Ca4LaSe5 [I4/mmm]
functional: r2SCAN+rVV10
remark: metallic, and in good metals electrons carry most of the heat
Pugh ratio (K/G): 1.56
compressional wave velocity: 4.97 km s⁻¹
S-wave velocity VS: 2.92 km s⁻¹
average speed of sound: 3.24 km s⁻¹
Debye characteristic temperature: 324 K
minimum phonon thermal conductivity: 0.68 W m⁻¹ K⁻¹

LaY3N4 [P2/c]
functional: r2SCAN
Pugh ratio (K/G): 1.48
compressional wave velocity: 6.98 km s⁻¹
S-wave velocity VS: 4.16 km s⁻¹
average speed of sound: 4.60 km s⁻¹
Debye characteristic temperature: 548 K
minimum phonon thermal conductivity: 1.4 W m⁻¹ K⁻¹

Pd5AuIn4 [P4/mmm]
functional: r2SCAN
remark: metallic, and in good metals electrons carry most of the heat
Pugh ratio (K/G): 4.54
compressional wave velocity: 3.97 km s⁻¹
S-wave velocity VS: 1.64 km s⁻¹
average speed of sound: 1.85 km s⁻¹
Debye characteristic temperature: 214 K
minimum phonon thermal conductivity: 0.61 W m⁻¹ K⁻¹

GeSi7O16 [P3121]
functional: r2SCAN
Pugh ratio (K/G): 0.99
compressional wave velocity: 5.76 km s⁻¹
S-wave velocity VS: 3.79 km s⁻¹
average speed of sound: 4.15 km s⁻¹
Debye characteristic temperature: 529 K
minimum phonon thermal conductivity: 1.4 W m⁻¹ K⁻¹

Sc2Zr3In3 [Pmmm]
functional: r2SCAN
remark: metallic, and in good metals electrons carry most of the heat
Pugh ratio (K/G): 2.40
compressional wave velocity: 4.46 km s⁻¹
S-wave velocity VS: 2.31 km s⁻¹
average speed of sound: 2.58 km s⁻¹
Debye characteristic temperature: 273 K
minimum phonon thermal conductivity: 0.64 W m⁻¹ K⁻¹

NbNi9Ge2 [P4/mmm]
functional: r2SCAN
remark: metallic, and in good metals electrons carry most of the heat
Pugh ratio (K/G): 2.25
compressional wave velocity: 6.10 km s⁻¹
S-wave velocity VS: 3.22 km s⁻¹
average speed of sound: 3.60 km s⁻¹
Debye characteristic temperature: 476 K
minimum phonon thermal conductivity: 1.4 W m⁻¹ K⁻¹

MnIn2HfO6 [R3]
functional: r2SCAN+U
Pugh ratio (K/G): 2.73
compressional wave velocity: 5.83 km s⁻¹
S-wave velocity VS: 2.89 km s⁻¹
average speed of sound: 3.25 km s⁻¹
Debye characteristic temperature: 416 K
minimum phonon thermal conductivity: 1.2 W m⁻¹ K⁻¹

Li(O2)4 [R-3m]
functional: r2SCAN
remark: metallic, and in good metals electrons carry most of the heat
Pugh ratio (K/G): 1.74
compressional wave velocity: 4.10 km s⁻¹
S-wave velocity VS: 2.34 km s⁻¹
average speed of sound: 2.60 km s⁻¹
Debye characteristic temperature: 337 K
minimum phonon thermal conductivity: 0.93 W m⁻¹ K⁻¹

FeIn3Ti2O10 [P21]
functional: r2SCAN+U
Pugh ratio (K/G): 2.12
compressional wave velocity: 7.29 km s⁻¹
S-wave velocity VS: 3.93 km s⁻¹
average speed of sound: 4.39 km s⁻¹
Debye characteristic temperature: 580 K
minimum phonon thermal conductivity: 1.7 W m⁻¹ K⁻¹

HfZr2Ga9 [P4/mmm]
functional: r2SCAN
remark: metallic, and in good metals electrons carry most of the heat
Pugh ratio (K/G): 2.90
compressional wave velocity: 4.36 km s⁻¹
S-wave velocity VS: 2.12 km s⁻¹
average speed of sound: 2.38 km s⁻¹
Debye characteristic temperature: 276 K
minimum phonon thermal conductivity: 0.72 W m⁻¹ K⁻¹

Sr3Au3Al2 [Cmcm]
functional: r2SCAN
remark: metallic, and in good metals electrons carry most of the heat
Pugh ratio (K/G): 2.45
compressional wave velocity: 3.04 km s⁻¹
S-wave velocity VS: 1.56 km s⁻¹
average speed of sound: 1.75 km s⁻¹
Debye characteristic temperature: 176 K
minimum phonon thermal conductivity: 0.39 W m⁻¹ K⁻¹

Y3Mg3Ag2 [P-62m]
functional: r2SCAN
remark: metallic, and in good metals electrons carry most of the heat
Pugh ratio (K/G): 4.54
compressional wave velocity: 3.91 km s⁻¹
S-wave velocity VS: 1.61 km s⁻¹
average speed of sound: 1.83 km s⁻¹
Debye characteristic temperature: 185 K
minimum phonon thermal conductivity: 0.46 W m⁻¹ K⁻¹

NdCoAsO [P4/nmm]
functional: r2SCAN
remark: metallic, and in good metals electrons carry most of the heat
Pugh ratio (K/G): 1.92
compressional wave velocity: 4.89 km s⁻¹
S-wave velocity VS: 2.71 km s⁻¹
average speed of sound: 3.02 km s⁻¹
Debye characteristic temperature: 352 K
minimum phonon thermal conductivity: 0.88 W m⁻¹ K⁻¹

CrNi5 [P-62m]
functional: r2SCAN
remark: metallic, and in good metals electrons carry most of the heat
Pugh ratio (K/G): 2.34
compressional wave velocity: 6.06 km s⁻¹
S-wave velocity VS: 3.16 km s⁻¹
average speed of sound: 3.54 km s⁻¹
Debye characteristic temperature: 475 K
minimum phonon thermal conductivity: 1.4 W m⁻¹ K⁻¹

C12H6O2Br4 [C2]
functional: r2SCAN+rVV10
Pugh ratio (K/G): 1.98
compressional wave velocity: 3.13 km s⁻¹
S-wave velocity VS: 1.72 km s⁻¹
average speed of sound: 1.92 km s⁻¹
Debye characteristic temperature: 240 K
minimum phonon thermal conductivity: 0.65 W m⁻¹ K⁻¹

rhombohedral BaTiO3 [R3m]
functional: r2SCAN
Pugh ratio (K/G): 2.22
compressional wave velocity: 5.56 km s⁻¹
S-wave velocity VS: 2.95 km s⁻¹
average speed of sound: 3.29 km s⁻¹
Debye characteristic temperature: 417 K
minimum phonon thermal conductivity: 1.2 W m⁻¹ K⁻¹
expt.: BaTiO3 (P4mm): longitudinal speed of sound 5.5 km/s, transverse speed of sound 2.9 km/s

C16H14O6Zn [P21]
functional: r2SCAN+rVV10
Pugh ratio (K/G): 2.03
compressional wave velocity: 4.22 km s⁻¹
S-wave velocity VS: 2.30 km s⁻¹
average speed of sound: 2.57 km s⁻¹
Debye characteristic temperature: 368 K
minimum phonon thermal conductivity: 1.1 W m⁻¹ K⁻¹

GaPOS3 [P1]
functional: r2SCAN
Pugh ratio (K/G): 1.41
compressional wave velocity: 4.44 km s⁻¹
S-wave velocity VS: 2.68 km s⁻¹
average speed of sound: 2.96 km s⁻¹
Debye characteristic temperature: 319 K
minimum phonon thermal conductivity: 0.71 W m⁻¹ K⁻¹

VMn5Ga4 [P4/mmm]
functional: r2SCAN
remark: metallic, and in good metals electrons carry most of the heat
Pugh ratio (K/G): 1.92
compressional wave velocity: 4.46 km s⁻¹
S-wave velocity VS: 2.47 km s⁻¹
average speed of sound: 2.76 km s⁻¹
Debye characteristic temperature: 338 K
minimum phonon thermal conductivity: 0.89 W m⁻¹ K⁻¹

ZnTiAs2O6 [Cm]
functional: r2SCAN
Pugh ratio (K/G): 2.69
compressional wave velocity: 4.98 km s⁻¹
S-wave velocity VS: 2.48 km s⁻¹
average speed of sound: 2.78 km s⁻¹
Debye characteristic temperature: 347 K
minimum phonon thermal conductivity: 0.97 W m⁻¹ K⁻¹

Ta3S2 [Aem2]
functional: r2SCAN
remark: metallic, and in good metals electrons carry most of the heat
Pugh ratio (K/G): 1.69
compressional wave velocity: 4.57 km s⁻¹
S-wave velocity VS: 2.63 km s⁻¹
average speed of sound: 2.92 km s⁻¹
Debye characteristic temperature: 330 K
minimum phonon thermal conductivity: 0.79 W m⁻¹ K⁻¹

Sr2Pd3In6 [P-62m]
functional: r2SCAN
remark: metallic, and in good metals electrons carry most of the heat
Pugh ratio (K/G): 2.81
compressional wave velocity: 3.56 km s⁻¹
S-wave velocity VS: 1.75 km s⁻¹
average speed of sound: 1.96 km s⁻¹
Debye characteristic temperature: 200 K
minimum phonon thermal conductivity: 0.46 W m⁻¹ K⁻¹

Rb2Na4P6O18·6H2O [P-1]
functional: r2SCAN
Pugh ratio (K/G): 1.94
compressional wave velocity: 4.26 km s⁻¹
S-wave velocity VS: 2.35 km s⁻¹
average speed of sound: 2.62 km s⁻¹
Debye characteristic temperature: 343 K
minimum phonon thermal conductivity: 0.96 W m⁻¹ K⁻¹

Rh2IrGe4 [C2/m]
functional: r2SCAN
remark: metallic, and in good metals electrons carry most of the heat
Pugh ratio (K/G): 2.29
compressional wave velocity: 4.72 km s⁻¹
S-wave velocity VS: 2.48 km s⁻¹
average speed of sound: 2.77 km s⁻¹
Debye characteristic temperature: 319 K
minimum phonon thermal conductivity: 0.80 W m⁻¹ K⁻¹